DFT results

Calculations on the Au-Zn compound AuZn5 (space group F-43m, #216) with PET-MAD-S 1.6 (machine-learned potential) yield a conventional cell volume of 354.5 Å³ and a number of formula units Z of 4. With SCAN, we obtain for the Ta-Sn compound Ta2Sn (space group P63/mmc, #194) a conventional cell volume (Z = 2) of 111.2 Å³ and a volume per atom of 18.53 Å³. With r2SCAN meta-GGA, we obtain for TaMo3N4 (tantalum molybdenum nitride) (space group P-3m1, #164) a conventional cell volume of 81.36 Å³ and a number of atoms in the cell of 8. Calculations on geikielite (magnesium titanate) with optB86b-vdW yield a conventional cell volume (hexagonal axes) of 309.6 Å³ and a number of atoms in the cell of 30. Calculations on MgGePAs (space group R3m) with GGA-PBEsol yield a conventional cell volume (hexagonal axes, 12 atoms) of 283.6 Å³. Calculations on W2B3 (tungsten boride) (space group Cmcm, #63) with HSE06 hybrid DFT yield a conventional cell volume (Z = 4) of 186.3 Å³. Calculations on the Hf-Ti-Ag compound HfTiAg (space group I4mm, #107) with MS-PBEl yield a conventional cell volume (Z = 2) of 112.2 Å³. With r2SCAN meta-GGA, we obtain for CdZn3Se4 (cadmium zinc selenide) (space group P-43m, #215) a conventional cell volume of 193.4 Å³ and a number of formula units Z of 1. Calculations on 3R-calcium digermanide (space group R-3m, #166) with MACE-MPA-0 (machine-learned potential) yield a conventional cell volume (hexagonal axes) of 216.4 Å³, a number of atoms in the cell of 9 and a volume per atom of 24.04 Å³. Calculations on the Pd-Au-Be compound PdAuBe (space group P4/mmm, #123) with r2SCAN meta-GGA yield a conventional cell volume (12 atoms) of 159.6 Å³. With HSE06 hybrid DFT, we obtain for BaSrCd2Zn2 (space group P-3m1) a conventional cell volume (6 atoms) of 181.1 Å³. With GGA-PBEsol, we obtain for Zr4FeAl2O (zirconium iron aluminum oxide) (space group P-3m1, #164) a conventional cell volume of 136.2 Å³, a number of formula units Z of 1 and a volume per atom of 17.03 Å³.